First-principles data

According to r²SCAN shifted to the HSE06 gap, Cs2Bi2Al2O7 (space group P-3m1) has an onset of direct absorption at 1 per μm of 4.76 eV, a calculated onset above band gap of 0.05 eV, an onset of direct absorption at 10 per μm of 5.03 eV, a direct absorption at 589 nm of 0.00 per μm and an efficiency of an ideal solar cell 0.5 μm thick by direct absorption of 0.0 %.
According to r²SCAN shifted to the HSE06 gap, Ba₃(VO)₂(PO₄)₄ (space group P-1, #2) has an onset of direct absorption at 1 per μm of 3.28 eV, a calculated onset above band gap of 0.06 eV, an onset of direct absorption at 10 per μm of 3.72 eV, a direct absorption at 589 nm of 0.00 per μm and an efficiency of an ideal solar cell 0.5 μm thick by direct absorption of 2.3 %.
At the r²SCAN+U+rVV10 shifted to the HSE06 gap level, Na2CeTiCl8 (space group P2/m) shows an onset of direct absorption at 1 per μm of 4.53 eV, a calculated onset above band gap of 1.51 eV, an onset of direct absorption at 10 per μm of 5.87 eV, a direct absorption at 589 nm of 0.00 per μm and an efficiency of an ideal solar cell 0.5 μm thick by direct absorption of 0.6 %.
At the r²SCAN+rVV10 shifted to the HSE06 gap level, C₇H₉FN₂O₂ (space group P-1, #2) shows an onset of direct absorption at 1 per μm of 4.42 eV, a calculated onset above band gap of 0.13 eV, an onset of direct absorption at 10 per μm of 4.45 eV, a direct absorption at 589 nm of 0.00 per μm and an efficiency of an ideal solar cell 0.5 μm thick by direct absorption of 0.0 %.
At the r²SCAN shifted to the HSE06 gap level, Na₂GdYO₄ (space group I-4m2, #119) shows an onset of direct absorption at 1 per μm of 5.75 eV, a calculated onset above band gap of 0.08 eV, an onset of direct absorption at 10 per μm of 6.22 eV, a direct absorption at 589 nm of 0.00 per μm and an efficiency of an ideal solar cell 0.5 μm thick by direct absorption of 0.0 %.
At the r²SCAN shifted to the HSE06 gap with spin–orbit coupling level, CsUO₃Cl (space group P2₁/m, #11) shows an onset of direct absorption at 1 per μm of 3.38 eV, a calculated onset above band gap of 0.03 eV, an onset of direct absorption at 10 per μm of 3.81 eV, a direct absorption at 589 nm of 0.00 per μm and an efficiency of an ideal solar cell 0.5 μm thick by direct absorption of 1.5 %.
At the r²SCAN+rVV10 shifted to the HSE06 gap level, K₂CaI₂Cl₂ (space group I4/mmm, #139) shows an onset of direct absorption at 1 per μm of 5.15 eV, a calculated onset above band gap of 0.04 eV, an onset of direct absorption at 10 per μm of 5.62 eV, a direct absorption at 589 nm of 0.00 per μm and an efficiency of an ideal solar cell 0.5 μm thick by direct absorption of 0.0 %.
According to r²SCAN shifted to the HSE06 gap, AgNpO₂(SeO₃) (space group P-1, #2) has an onset of direct absorption at 1 per μm of 3.93 eV, a calculated onset above band gap of 0.10 eV, an onset of direct absorption at 10 per μm of 5.50 eV, a direct absorption at 589 nm of 0.00 per μm and an efficiency of an ideal solar cell 0.5 μm thick by direct absorption of 0.1 %.
According to r²SCAN shifted to the HSE06 gap, ZnPu₂F₈ (space group C2/m, #12) has an onset of direct absorption at 1 per μm of 3.83 eV, a calculated onset above band gap of 0.11 eV, an onset of direct absorption at 10 per μm of 7.10 eV, a direct absorption at 589 nm of 0.00 per μm and an efficiency of an ideal solar cell 0.5 μm thick by direct absorption of 0.2 %.
At the r²SCAN+U shifted to the HSE06 gap level, Li₂Mg₂MnFe(PO₄)₄ (space group P1, #1) shows an onset of direct absorption at 1 per μm of 3.37 eV, a calculated onset above band gap of 0.01 eV, an onset of direct absorption at 10 per μm of 3.98 eV, a direct absorption at 589 nm of 0.00 per μm and an efficiency of an ideal solar cell 0.5 μm thick by direct absorption of 0.8 %.
At the r²SCAN+rVV10 shifted to the HSE06 gap level, C₁₀H₁₄O₄ (space group C2, #5) shows an onset of direct absorption at 1 per μm of 7.72 eV, a calculated onset above band gap of 0.14 eV, an onset of direct absorption at 10 per μm of 8.53 eV, a direct absorption at 589 nm of 0.00 per μm and an efficiency of an ideal solar cell 0.5 μm thick by direct absorption of 0.0 %.
According to r²SCAN+U shifted to the HSE06 gap, RaY₂CoO₅ (space group Immm, #71) has an onset of direct absorption at 1 per μm of 4.48 eV, a calculated onset above band gap of 0.95 eV, an onset of direct absorption at 10 per μm of 5.17 eV, a direct absorption at 589 nm of 0.00 per μm and an efficiency of an ideal solar cell 0.5 μm thick by direct absorption of 0.1 %.
According to r²SCAN shifted to the HSE06 gap, Yb₂O₂(SO₄) (space group C2/c, #15) has an onset of direct absorption at 1 per μm of 4.29 eV, a calculated onset above band gap of 0.01 eV, an onset of direct absorption at 10 per μm of 4.31 eV, a direct absorption at 589 nm of 0.00 per μm and an efficiency of an ideal solar cell 0.5 μm thick by direct absorption of 0.0 %.
At the r²SCAN shifted to the HSE06 gap level, RbK2Rh3F12 (space group R-3m) shows an onset of direct absorption at 1 per μm of 3.40 eV, a calculated onset above band gap of 0.07 eV, an onset of direct absorption at 10 per μm of 3.59 eV, a direct absorption at 589 nm of 0.00 per μm and an efficiency of an ideal solar cell 0.5 μm thick by direct absorption of 1.7 %.
According to r²SCAN shifted to the HSE06 gap, R-Nb₂O₅ has an onset of direct absorption at 1 per μm of 4.62 eV, a calculated onset above band gap of 0.89 eV, an onset of direct absorption at 10 per μm of 5.08 eV, a direct absorption at 589 nm of 0.00 per μm and an efficiency of an ideal solar cell 0.5 μm thick by direct absorption of 0.0 %.
At the r²SCAN shifted to the HSE06 gap level, Gd₄Zr₃O₁₂ (space group P1, #1) shows an onset of direct absorption at 1 per μm of 5.92 eV, a calculated onset above band gap of 0.19 eV, an onset of direct absorption at 10 per μm of 6.20 eV, a direct absorption at 589 nm of 0.00 per μm and an efficiency of an ideal solar cell 0.5 μm thick by direct absorption of 0.0 %.
According to r²SCAN+U shifted to the HSE06 gap, Ca2CoZrO6 (space group P21/c) has an onset of direct absorption at 1 per μm of 2.88 eV, a calculated onset above band gap of 0.12 eV, an onset of direct absorption at 10 per μm of 3.04 eV, a direct absorption at 589 nm of 0.00 per μm and an efficiency of an ideal solar cell 0.5 μm thick by direct absorption of 6.1 %.
According to r²SCAN+U+rVV10 shifted to the HSE06 gap, K3Mo2Br9 (space group P63/m) has an onset of direct absorption at 1 per μm of 3.54 eV, a calculated onset above band gap of 0.25 eV, an onset of direct absorption at 10 per μm of 4.09 eV, a direct absorption at 589 nm of 0.00 per μm and an efficiency of an ideal solar cell 0.5 μm thick by direct absorption of 1.2 %.
At the r²SCAN shifted to the HSE06 gap level, Li₆Zr₂O₇ (space group C2/c, #15) shows an onset of direct absorption at 1 per μm of 5.98 eV, a calculated onset above band gap of 0.28 eV, an onset of direct absorption at 10 per μm of 6.36 eV, a direct absorption at 589 nm of 0.00 per μm and an efficiency of an ideal solar cell 0.5 μm thick by direct absorption of 0.0 %.
At the r²SCAN shifted to the HSE06 gap level, Ge₂SiO₆ (space group Ibam, #72) shows an onset of direct absorption at 1 per μm of 6.82 eV, a calculated onset above band gap of 0.92 eV, an onset of direct absorption at 10 per μm of 7.20 eV, a direct absorption at 589 nm of 0.00 per μm and an efficiency of an ideal solar cell 0.5 μm thick by direct absorption of 0.0 %.
At the r²SCAN shifted to the HSE06 gap level, La₂O₂(O₂) (space group C2/m, #12) shows an onset of direct absorption at 1 per μm of 5.47 eV, a calculated onset above band gap of 0.19 eV, an onset of direct absorption at 10 per μm of 5.93 eV, a direct absorption at 589 nm of 0.00 per μm and an efficiency of an ideal solar cell 0.5 μm thick by direct absorption of 0.0 %.
According to r²SCAN shifted to the HSE06 gap, bradaczekite (NaCu₄(AsO₄)₃) has an onset of direct absorption at 1 per μm of 3.93 eV, a calculated onset above band gap of 0.08 eV, an onset of direct absorption at 10 per μm of 4.21 eV, a direct absorption at 589 nm of 0.00 per μm and an efficiency of an ideal solar cell 0.5 μm thick by direct absorption of 0.1 %.
At the r²SCAN+rVV10 shifted to the HSE06 gap level, Cs₆Cl₅F (space group C2/m, #12) shows an onset of direct absorption at 1 per μm of 6.32 eV, a calculated onset above band gap of 0.06 eV, an onset of direct absorption at 10 per μm of 6.76 eV, a direct absorption at 589 nm of 0.00 per μm and an efficiency of an ideal solar cell 0.5 μm thick by direct absorption of 0.0 %.
According to r²SCAN shifted to the HSE06 gap, NaCaAlSi₂O₇ (space group Cmm2, #35) has an onset of direct absorption at 1 per μm of 6.94 eV, a calculated onset above band gap of 0.48 eV, an onset of direct absorption at 10 per μm of 7.93 eV, a direct absorption at 589 nm of 0.00 per μm and an efficiency of an ideal solar cell 0.5 μm thick by direct absorption of 0.0 %.
According to r²SCAN+rVV10 shifted to the HSE06 gap, BrF5 (space group Cmc21) has an onset of direct absorption at 1 per μm of 5.40 eV, a calculated onset above band gap of 0.13 eV, an onset of direct absorption at 10 per μm of 5.41 eV, a direct absorption at 589 nm of 0.00 per μm and an efficiency of an ideal solar cell 0.5 μm thick by direct absorption of 0.0 %.
At the r²SCAN shifted to the HSE06 gap level, Ce2O(CN2)2 (space group C2/c) shows an onset of direct absorption at 1 per μm of 3.68 eV, a calculated onset above band gap of 0.05 eV, an onset of direct absorption at 10 per μm of 6.24 eV, a direct absorption at 589 nm of 0.00 per μm and an efficiency of an ideal solar cell 0.5 μm thick by direct absorption of 0.6 %.
According to r²SCAN shifted to the HSE06 gap, Pu2P3N7 (space group P21212) has an onset of direct absorption at 1 per μm of 2.84 eV, a calculated onset above band gap of 0.14 eV, an onset of direct absorption at 10 per μm of 2.92 eV, a direct absorption at 589 nm of 0.00 per μm and an efficiency of an ideal solar cell 0.5 μm thick by direct absorption of 6.3 %.
According to r²SCAN+rVV10 shifted to the HSE06 gap, C₁₁H₁₀Cl₄N₂Pd (space group P-1, #2) has an onset of direct absorption at 1 per μm of 3.65 eV, a calculated onset above band gap of 0.07 eV, an onset of direct absorption at 10 per μm of 3.95 eV, a direct absorption at 589 nm of 0.00 per μm and an efficiency of an ideal solar cell 0.5 μm thick by direct absorption of 0.7 %.
According to r²SCAN shifted to the HSE06 gap, Ca2Zn(BO3)2 (space group C2/m) has an onset of direct absorption at 1 per μm of 6.52 eV, a calculated onset above band gap of 0.50 eV, an onset of direct absorption at 10 per μm of 7.65 eV, a direct absorption at 589 nm of 0.00 per μm and an efficiency of an ideal solar cell 0.5 μm thick by direct absorption of 0.0 %.
At the r²SCAN shifted to the HSE06 gap level, Ba₃Hf₂O₇ (space group I4/mmm, #139) shows an onset of direct absorption at 1 per μm of 5.34 eV, a calculated onset above band gap of 0.16 eV, an onset of direct absorption at 10 per μm of 6.06 eV, a direct absorption at 589 nm of 0.00 per μm and an efficiency of an ideal solar cell 0.5 μm thick by direct absorption of 0.0 %.
According to r²SCAN+rVV10 shifted to the HSE06 gap, KNaCeCl₆ (space group P-31c, #163) has an onset of direct absorption at 1 per μm of 3.46 eV, a calculated onset above band gap of 0.15 eV, an onset of direct absorption at 10 per μm of 3.49 eV, a direct absorption at 589 nm of 0.00 per μm and an efficiency of an ideal solar cell 0.5 μm thick by direct absorption of 1.5 %.
According to r²SCAN+rVV10 shifted to the HSE06 gap, C₁₁H₉N₃O₄ (space group P2₁/m, #11) has an onset of direct absorption at 1 per μm of 4.11 eV, a calculated onset above band gap of 0.19 eV, an onset of direct absorption at 10 per μm of 5.03 eV, a direct absorption at 589 nm of 0.00 per μm and an efficiency of an ideal solar cell 0.5 μm thick by direct absorption of 0.0 %.